AuZn (110) (Pm-3m)/InGaP2 (112) (P-4m2) [zincblende (110)]; r2SCAN+rVV10 (remark: this method failed a lab check: work of separation); work of separation: 1.49 J/m²
barium titanate (110) (P4mm)/strontium cyanamide (01-12) (R-3m); r2SCAN+rVV10; work of separation: 1.42 J/m²; shortest distance across: 2.23 Å
tellurium dioxide (100) (P4_12_12)/RbYS2 (11-20) (R-3m); r2SCAN+rVV10; work of separation: 0.823 J/m²; shortest distance across: 2.14 Å; interface dipole: 0.424 eV
sodium (110) (Im-3m)/TiRu (110) (Pm-3m); r2SCAN+rVV10; work of separation: 1.42 J/m²; shortest distance across: 3.07 Å; contact potential: -1.79 eV